{"formula": "PoO2", "sg": "Fm-3m", "case": "+2% biaxial strain in the (001) plane", "xc": "hybrid DFT (HSE06)", "lowest optical phonon at the zone centre (negative if imaginary) [cm⁻¹]": -111.3}